Calculated properties

When CaDy3CrMn3B16 in Pm is calculated with r2SCAN meta-GGA, the volume of the unit cell (Z = 1) is 232.8 Å³ and the volume per atom is 9.700 Å³.